Calculated properties

When CrIr2Rh (Ama2) is calculated with r²SCAN (remark: other calculations of this phase find no net moment), the net moment is 1.24 μB per formula unit.